Cu3GeS4 in Pmn21 by r²SCAN -> plasma frequency 2.29 eV, rms Fermi velocity 2.64 ×10⁵ m/s, resistivity times mean free path 26.4 ×10⁻¹⁶ Ω m², lowest plasma frequency 2.04 eV, highest plasma frequency 2.54 eV, resistivity times mean free path along best axis 22.3 ×10⁻¹⁶ Ω m²
Y2ScZn2 in P4/mbm by r²SCAN -> plasma frequency 2.49 eV, rms Fermi velocity 2.62 ×10⁵ m/s, resistivity times mean free path 23.1 ×10⁻¹⁶ Ω m², lowest plasma frequency 1.42 eV, highest plasma frequency 3.83 eV, resistivity times mean free path along best axis 10.7 ×10⁻¹⁶ Ω m²
LiAu6In in P-6m2 by r²SCAN -> plasma frequency 6.79 eV, rms Fermi velocity 10.8 ×10⁵ m/s, resistivity times mean free path 12.1 ×10⁻¹⁶ Ω m², lowest plasma frequency 6.41 eV, highest plasma frequency 7.50 eV, resistivity times mean free path along best axis 10.6 ×10⁻¹⁶ Ω m²
La6MgRu2 in C2/m by r²SCAN -> plasma frequency 2.22 eV, rms Fermi velocity 3.07 ×10⁵ m/s, resistivity times mean free path 31.8 ×10⁻¹⁶ Ω m², lowest plasma frequency 1.86 eV, highest plasma frequency 2.77 eV, resistivity times mean free path along best axis 21.7 ×10⁻¹⁶ Ω m²
K3SrAm2O6 in C2/m by r²SCAN -> plasma frequency 0.31 eV, rms Fermi velocity 1.18 ×10⁵ m/s, resistivity times mean free path 684 ×10⁻¹⁶ Ω m², lowest plasma frequency 0.06 eV, highest plasma frequency 0.50 eV, resistivity times mean free path along best axis 275 ×10⁻¹⁶ Ω m²
Gd3Ni2Rh2Si4 in Immm by r²SCAN -> plasma frequency 2.39 eV, rms Fermi velocity 2.88 ×10⁵ m/s, resistivity times mean free path 27.1 ×10⁻¹⁶ Ω m², lowest plasma frequency 2.35 eV, highest plasma frequency 2.43 eV, resistivity times mean free path along best axis 25.5 ×10⁻¹⁶ Ω m²
CrRhAl2 in Fm-3m by r²SCAN -> plasma frequency 4.02 eV, rms Fermi velocity 5.30 ×10⁵ m/s, resistivity times mean free path 20.1 ×10⁻¹⁶ Ω m², spin polarisation of current 26 %
Ca6PdSb2 in P-62m by r2SCAN+rVV10 -> plasma frequency 1.55 eV, rms Fermi velocity 2.41 ×10⁵ m/s, resistivity times mean free path 59.2 ×10⁻¹⁶ Ω m², lowest plasma frequency 0.89 eV, highest plasma frequency 2.36 eV, resistivity times mean free path along best axis 30.2 ×10⁻¹⁶ Ω m²